DFT results

* Ca2MgPt2 (space group Immm): PBEsol+SOC superconducting temperature at other mu star (0.10) 0.00 K, superconducting temperature at other mu star (0.16) 0.00 K